DFT results

With DFT-r2SCAN, we obtain for Zr5Ti5Ge6 (space group Amm2) a unit cell volume of 569.3 Å³ and a number of formula units Z of 2.